DFT results

Ag6SiO4(SO4) (space group I41/amd), Bi on Si's site by r2SCAN, against HSE06's band edges => acceptor charge transition level referenced to the VBM 0.08 eV, distance of the deepest charge transition level from the closer band edge 0.08 eV